Calculated properties

aluminum titanium nitride (AlTi4N3) (P63/mmc) was studied in r2SCAN + SOC (remark: The undoped crystal's own electrons and holes change the coefficient by 10 μV/K or more up to 10²¹ per cm³ at 300 K, up to 10²¹ at 600 K and up to 10²¹ at 900 K, and the second set's often at heavier doping and lower temperature too. Those values, of which some even have their sign reversed, hang on the overlap, and on giving electrons and holes the same relaxation time. r2SCAN can close a real gap. HSE06 gives these bands no gap), where its undoped electrical conductivity over relaxation time at 300 K equals 56 ×10¹⁸ per Ω m s, its undoped electrical conductivity over relaxation time at 600 K equals 66 ×10¹⁸ per Ω m s and its undoped electrical conductivity over relaxation time at 900 K equals 77 ×10¹⁸ per Ω m s. Within r2SCAN shifted to the HSE06 gap, Li3PaGe2Se6 (C2/m) is found to have a long-wavelength limit of the optical refractive index n∞ of 2.98, an electronic part of the relative permittivity (εel) of 8.88, a refractive index n (λ = 589 nm) of 3.46, an optical anisotropy Δn in the long-wavelength limit of 0.335, a birefringence Δn at 589 nm of 0.565 and a photon energy hν at the 1 per micron onset of direct absorption of 2.16 eV. Within r²SCAN, a neutral V_Mn center in manganese nickel germanide (Mn2Ni5Ge) (Pbam) is found to have a total magnetic moment difference (cell with one vacancy minus perfect cell) of -4.95 μB. Electrons in YBi(BO3)2 (R-3) was studied in HSE06 + SOC, where its Seebeck coefficient α for a doping density of 1e+18/cm³ at 300 K equals -659 μV/K, its Seebeck coefficient α for a doping density of 1e+19/cm³ at 300 K equals -461 μV/K, its Seebeck coefficient α for a doping density of 1e+20/cm³ at 300 K equals -267 μV/K and its Seebeck coefficient α for a doping density of 1e+21/cm³ at 300 K equals -103 μV/K. A (31-2) slab of PrZnAl intermetallic (C2/m) was studied in r²SCAN, where its E_surf equals 1.06 J m⁻². La3Au2Zn intermetallic (Cmmm) was studied in r²SCAN, where its real part of the dielectric function at 633 nm equals -6.1 and its ε″(633 nm) equals 19. CoAlO3 (R-3) was studied in r2SCAN+U, where its elastic stiffness C15 equals 29.5 GPa. Within HSE06, a Zr_Sc center in zinc scandium sulfide (ZnSc2S4) (Fd-3m) is found to have a donor level (0/+) above Ev of 1.55 eV and a donor ionization energy (0/+) of 0.02 eV.